DFT results

| compound | symmetry | method | remark | result |
|---|---|---|---|---|
| monoclinic LaCoC<sub>2</sub> | Cc, monoclinic | HSE06+SOC | - | Seebeck coeff. (intrinsic, 3rd most conductive direction, 300 K) -598 uV/K; Seebeck coeff. (intrinsic, 3rd most conductive direction, 600 K) -356 uV/K; Seebeck coeff. (intrinsic, 3rd most conductive direction, 900 K) -271 uV/K |
| monoclinic Ge<sub>4</sub>Te<sub>3</sub>S | P2/c, monoclinic | r²SCAN+SOC | The undoped crystal's own electrons and holes change the coefficient by 10 μV/K or more up to 10¹⁸ per cm³ at 600 K and up to 10¹⁹ at 900 K, and the second set's often at heavier doping and lower temperature too. Those values hang on the gap, and on giving electrons and holes the same relaxation time. r2SCAN usually makes a gap too narrow. HSE06 gives these bands a gap of 0.65 eV | intrinsic Seebeck coefficient at 300 K 173 uV/K; intrinsic Seebeck coefficient at 600 K 108 uV/K; intrinsic Seebeck coefficient at 900 K 83 uV/K |
| hexagonal LiNbO<sub>2</sub> (lithium niobite) | P6<sub>3</sub>/mmc, hexagonal | r²SCAN+SOC | - | intrinsic Seebeck coefficient at 900 K 569 uV/K |
| Ba3Ta2S8 | P2/m | r²SCAN+SOC | The undoped crystal's own electrons and holes change the coefficient by 10 μV/K or more up to 10¹⁸ per cm³ at 900 K, and the second set's often at heavier doping and lower temperature too. Those values hang on the gap, and on giving electrons and holes the same relaxation time. r2SCAN usually makes a gap too narrow. HSE06 gives these bands a gap of 1.36 eV | intrinsic Seebeck coefficient at 600 K -307 uV/K; intrinsic Seebeck coefficient at 900 K -254 uV/K |
| SbAsSe3 | P21/m | r²SCAN+SOC | The undoped crystal's own electrons and holes change the coefficient by 10 μV/K or more up to 10¹⁹ per cm³ at 600 K and up to 10²⁰ at 900 K, and the second set's often at heavier doping and lower temperature too. Those values, of which some even have their sign reversed, hang on the gap, and on giving electrons and holes the same relaxation time. r2SCAN usually makes a gap too narrow. HSE06 gives these bands a gap of 0.54 eV | Seebeck coeff. (intrinsic, 3rd most conductive direction, 300 K) -275 uV/K; Seebeck coeff. (intrinsic, 3rd most conductive direction, 600 K) -56 uV/K; Seebeck coeff. (intrinsic, 3rd most conductive direction, 900 K) -124 uV/K |
| LiLaGe2 | Pnma | HSE06+SOC | - | intrinsic a-axis thermopower at 300 K -10 uV/K; intrinsic a-axis thermopower at 600 K -11 uV/K; intrinsic a-axis thermopower at 900 K -19 uV/K; thermopower S (undoped, b direction, 300 K) 11 uV/K; thermopower S (undoped, b direction, 600 K) 11 uV/K; thermopower S (undoped, b direction, 900 K) 5 uV/K |
| Na5GaGe2 | P21/m | HSE06+SOC | - | intrinsic Seebeck coefficient at 300 K -450 uV/K; intrinsic Seebeck coefficient at 600 K -245 uV/K; intrinsic Seebeck coefficient at 900 K -188 uV/K |
| orthorhombic Ca<sub>3</sub>GaAs<sub>3</sub> | Pnma, orthorhombic | r²SCAN+SOC | The undoped crystal's own electrons and holes change the coefficient by 10 μV/K or more up to 10¹⁹ per cm³ at 900 K, and the second set's often at heavier doping and lower temperature too. Those values hang on the gap, and on giving electrons and holes the same relaxation time. r2SCAN usually makes a gap too narrow. HSE06 gives these bands a gap of 0.95 eV | intrinsic Seebeck coefficient at 600 K -230 uV/K; intrinsic Seebeck coefficient at 900 K -219 uV/K |
| tetragonal Ti<sub>3</sub>Ni<sub>4</sub>Sb<sub>4</sub> | I-42m, tetragonal | HSE06+SOC | - | intrinsic Seebeck coefficient at 600 K -17 uV/K; intrinsic Seebeck coefficient at 900 K -60 uV/K |
| wurtzite-stannite Ag<sub>2</sub>HgSnS<sub>4</sub> | - | r²SCAN+SOC | The undoped crystal's own electrons and holes change the coefficient by 10 μV/K or more up to 10¹⁹ per cm³ at 600 K and up to 10¹⁹ at 900 K, and the second set's often at heavier doping and lower temperature too. Those values, of which some even have their sign reversed, hang on the gap, and on giving electrons and holes the same relaxation time. r2SCAN usually makes a gap too narrow. HSE06 gives these bands a gap of 1.04 eV | Seebeck coefficient S<sub>c</sub> of the undoped material at 300 K -589 uV/K; Seebeck coefficient S<sub>c</sub> of the undoped material at 600 K -299 uV/K; Seebeck coefficient S<sub>c</sub> of the undoped material at 900 K -204 uV/K |
| La2GeI2 | P-3m1 | r²SCAN+SOC | The undoped crystal's own electrons and holes change the coefficient by 10 μV/K or more up to 10¹⁹ per cm³ at 600 K and up to 10²⁰ at 900 K, and the second set's often at heavier doping and lower temperature too. Those values, of which some even have their sign reversed, hang on the gap, and on giving electrons and holes the same relaxation time. r2SCAN usually makes a gap too narrow. HSE06 gives these bands a gap of 0.55 eV | intrinsic a-axis thermopower at 300 K -461 uV/K; intrinsic a-axis thermopower at 600 K -262 uV/K; intrinsic a-axis thermopower at 900 K -207 uV/K; Seebeck coefficient S<sub>c</sub> of the undoped material at 300 K -842 uV/K; Seebeck coefficient S<sub>c</sub> of the undoped material at 600 K -470 uV/K; Seebeck coefficient S<sub>c</sub> of the undoped material at 900 K -325 uV/K |
| tetragonal In<sub>2</sub>SnS | I-42d, tetragonal | HSE06+SOC | - | intrinsic Seebeck coefficient at 300 K -328 uV/K; intrinsic Seebeck coefficient at 600 K -162 uV/K; intrinsic Seebeck coefficient at 900 K -123 uV/K |
| orthorhombic Cu<sub>2</sub>HgSnS<sub>4</sub> | Pmn2<sub>1</sub>, orthorhombic | r²SCAN+SOC | The undoped crystal's own electrons and holes change the coefficient by 10 μV/K or more up to 10¹⁹ per cm³ at 300 K, up to 10²⁰ at 600 K and up to 10²⁰ at 900 K, and the second set's often at heavier doping and lower temperature too. Those values, of which some even have their sign reversed, hang on the gap, and on giving electrons and holes the same relaxation time. r2SCAN usually makes a gap too narrow. HSE06 gives these bands a gap of 0.74 eV | intrinsic a-axis thermopower at 300 K -72 uV/K; intrinsic a-axis thermopower at 600 K -58 uV/K; intrinsic a-axis thermopower at 900 K -49 uV/K; thermopower S (undoped, b direction, 300 K) -76 uV/K; thermopower S (undoped, b direction, 600 K) -79 uV/K; thermopower S (undoped, b direction, 900 K) -81 uV/K |
| tetragonal Cu<sub>2</sub>ZnSnS<sub>4</sub> (copper zinc tin sulfide) | P-42m, tetragonal | r²SCAN+SOC | The undoped crystal's own electrons and holes change the coefficient by 10 μV/K or more up to 10¹⁸ per cm³ at 300 K, up to 10²⁰ at 600 K and up to 10²⁰ at 900 K, and the second set's often at heavier doping and lower temperature too. Those values, of which some even have their sign reversed, hang on the gap, and on giving electrons and holes the same relaxation time. r2SCAN usually makes a gap too narrow. HSE06 gives these bands a gap of 0.98 eV | intrinsic a-axis thermopower at 300 K -131 uV/K; intrinsic a-axis thermopower at 600 K -83 uV/K; intrinsic a-axis thermopower at 900 K -64 uV/K; Seebeck coefficient S<sub>c</sub> of the undoped material at 300 K -170 uV/K; Seebeck coefficient S<sub>c</sub> of the undoped material at 600 K -95 uV/K; Seebeck coefficient S<sub>c</sub> of the undoped material at 900 K -77 uV/K |
| BaSrMgP2 | Cmc21 | HSE06+SOC | - | intrinsic a-axis thermopower at 900 K -400 uV/K; thermopower S (undoped, b direction, 900 K) -285 uV/K; Seebeck coefficient S<sub>c</sub> of the undoped material at 900 K -540 uV/K |
| tetragonal Zn<sub>4</sub>O<sub>3</sub>S | I-42m, tetragonal | r²SCAN+SOC | - | intrinsic a-axis thermopower at 900 K -524 uV/K; Seebeck coefficient S<sub>c</sub> of the undoped material at 900 K -576 uV/K |
| Cu2InGaTe4 | I-4 | HSE06+SOC | - | intrinsic Seebeck coefficient at 600 K -460 uV/K; intrinsic Seebeck coefficient at 900 K -248 uV/K |
| triclinic Bi<sub>4</sub>MgO<sub>8</sub> | P-1, triclinic | HSE06+SOC | - | S (undoped, highest-σ direction, 900 K) -791 uV/K; thermopower S at 900 K (undoped, direction of second-highest electrical conductivity) -448 uV/K; Seebeck coeff. (intrinsic, 3rd most conductive direction, 900 K) 612 uV/K |
| Ag2GaAlO4 | P-3m1 | r²SCAN+SOC | - | intrinsic a-axis thermopower at 900 K -257 uV/K; Seebeck coefficient S<sub>c</sub> of the undoped material at 900 K -688 uV/K |
| InGeTe3 | P-31m | HSE06+SOC | - | intrinsic Seebeck coefficient at 600 K 17 uV/K; intrinsic Seebeck coefficient at 900 K -96 uV/K |
| chalcopyrite copper aluminium diselenide | I-42d, tetragonal | r²SCAN+SOC | - | intrinsic Seebeck coefficient at 900 K -665 uV/K |
| trigonal SrIr<sub>2</sub>P<sub>2</sub> | P3<sub>2</sub>21, trigonal | HSE06+SOC | - | intrinsic Seebeck coefficient at 300 K -126 uV/K; intrinsic Seebeck coefficient at 600 K -76 uV/K; intrinsic Seebeck coefficient at 900 K -67 uV/K |
| Hg2Cd2ZnTe5 | I-4m2 | HSE06+SOC | - | intrinsic a-axis thermopower at 300 K -744 uV/K; intrinsic a-axis thermopower at 600 K -379 uV/K; intrinsic a-axis thermopower at 900 K -247 uV/K; Seebeck coefficient S<sub>c</sub> of the undoped material at 300 K -815 uV/K; Seebeck coefficient S<sub>c</sub> of the undoped material at 600 K -436 uV/K; Seebeck coefficient S<sub>c</sub> of the undoped material at 900 K -316 uV/K |
| rock salt lutetium bismuthide | - | r²SCAN+SOC | The undoped crystal's own electrons and holes change the coefficient by 10 μV/K or more up to 10²¹ per cm³ at 300 K, up to 10²¹ at 600 K and up to 10²¹ at 900 K, and the second set's often at heavier doping and lower temperature too. Those values, of which some even have their sign reversed, hang on the overlap, and on giving electrons and holes the same relaxation time. r2SCAN can close a real gap. HSE06 gives these bands no gap | intrinsic Seebeck coefficient at 300 K -6 uV/K; intrinsic Seebeck coefficient at 600 K -12 uV/K; intrinsic Seebeck coefficient at 900 K -18 uV/K |